NbMnC in No. 129 (double counting: fixed, bands: pbesol, kelvin: 600) was studied in PBEsol+DMFT at 600 K with a fixed double counting, where its magnetic ions' share of the states at the poorer edge of the gap by DMFT, taken as 0 if there is no gap or a wide band sets it equals 0.00 %. Within r2SCAN, Sc₆SbSe₅ in No. 12 is found to have a mean interband ε2 from 800 to 2500 nm of 11. Ag2CdGeTe2Se2 in Fmm2 was studied in r2SCAN+rVV10, where its electrons per atom (filled shells, Ag 4d) equals 9.8, its band centre from the Fermi level (filled shells, Ag 4d) equals -3.99 eV, its electrons per atom (filled shells, Cd 4d) equals 10, its band centre from the Fermi level (filled shells, Cd 4d) equals -9.00 eV, its electrons per atom (filled shells, Ge 4s) equals 1.4 and its band centre from the Fermi level (filled shells, Ge 4s) equals -9.97 eV. Within r2SCAN, NaTm(CO3)2 in C2/c (remark: 4f levels left out) is found to have an energy above hull of 0.0 meV/atom and a density of 4.39 g/cm³. Within optB88-vdW, AgPbSeBr in No. 129 is found to have a density of states within about 0.2 eV of the Fermi level of 0.184 states/eV per atom. Ca5Mg4 in C2/m was studied in r2SCAN, where its nearest neighbours (Mg–Mg) equals 3.05 Å and its nearest neighbours (Ca–Mg) equals 3.33 Å. Cd replacing Al (Cd_Al) (site 1 of 3) in RuCu₄Al₁₀ in No. 139 (1 in 20) was studied in vdW-DF2, where its density of states within about 0.4 eV of the Fermi level equals 0.374 states/eV per atom. Within HSE06 + SOC, electrons in YN in P63/mmc is found to have a highest power factor over relaxation time (300 K) of 5.8 ×10¹⁰ W/(m K² s), a highest power factor over relaxation time (600 K) of 16 ×10¹⁰ W/(m K² s) and a highest power factor over relaxation time (900 K) of 29 ×10¹⁰ W/(m K² s).